Crystal; Symmetry; System; Theory; Result
LaY2ScO6; R3; +2% uniaxial strain along [11-20]; LDA; "strain-induced change in total energy 3.481 meV atom⁻¹; uniaxial stress (tension positive) 4.175 GPa"
Hf3Ti2Ga3; P63/mcm; +1.2% biaxial strain in the (0001) plane; LDA; "strain-induced change in total energy 3.996 meV atom⁻¹; average in-plane stress (σxx + σyy)/2 (tensile > 0) 3.041 GPa"
Mg3Sb2; P-3m1; -1% uniaxial strain along [11-20]; PBEsol; "strain-induced change in total energy 0.429 meV atom⁻¹; uniaxial stress (tension positive) -0.531 GPa"
ordered In0.5Al0.5P; P-4m2; uniaxial strain ∥ [100]: -1.2%; GFN1-xTB (tight binding); "strain-induced change in total energy 0.874 meV atom⁻¹; uniaxial stress (tension positive) -1.002 GPa"
HfZrO4; P-4m2; +1.5% biaxial strain in the (001) plane, other dimensions held; PBE; "strain-induced change in total energy 8.952 meV atom⁻¹; average in-plane stress (σxx + σyy)/2 (tensile > 0) 8.203 GPa"
Ge5 Si1; P3m1; under biaxial strain of +2.25% in the (11-20) plane, other dimensions fixed; Tersoff (force field); "strain-induced change in total energy 13.20 meV atom⁻¹; average in-plane stress (σxx + σyy)/2 (tensile > 0) 4.031 GPa"
graphite (C); P63/mmc; (0001) biaxial strain, ε = +0.5%; LDA; "strain-induced change in total energy 1.673 meV atom⁻¹; average in-plane stress (σxx + σyy)/2 (tensile > 0) 6.343 GPa"
LuYOsMg; F-43m; -0.8% uniaxial strain along [110]; PET-OMat-S (machine-learned potential); "strain-induced change in total energy 0.334 meV atom⁻¹; uniaxial stress (tension positive) -0.617 GPa"
B1 SrSe; -; (001) biaxial strain, ε = -2.4%; optB88-vdW; "strain-induced change in total energy 14.36 meV atom⁻¹; average in-plane stress (σxx + σyy)/2 (tensile > 0) -3.273 GPa"
In1 N4 Sc1 Y2; Cm; under biaxial strain of +2% in the (001) plane, other dimensions fixed; PBEsol; "strain-induced change in total energy 13.21 meV atom⁻¹; average in-plane stress (σxx + σyy)/2 (tensile > 0) 7.634 GPa"
hexagonal BN; -; (0001) biaxial strain, ε = +2.4%; vdW-DF-cx; "strain-induced change in total energy 32.97 meV atom⁻¹; average in-plane stress (σxx + σyy)/2 (tensile > 0) 24.22 GPa"
ordered Sn0.25Si0.75; P3m1; (0001) biaxial strain, ε = +2%; PBE; "strain-induced change in total energy 8.966 meV atom⁻¹; average in-plane stress (σxx + σyy)/2 (tensile > 0) 2.954 GPa"
InGaN2; P-4m2; -1.2% uniaxial strain along [001]; SevenNet-0 (machine-learned potential); "strain-induced change in total energy 0.700 meV atom⁻¹; uniaxial stress (tension positive) -1.324 GPa"
wurtzite GaN; -; under biaxial strain of -2.25% in the (0001) plane, other dimensions fixed; GFN1-xTB (tight binding); "strain-induced change in total energy 10.33 meV atom⁻¹; average in-plane stress (σxx + σyy)/2 (tensile > 0) -5.968 GPa"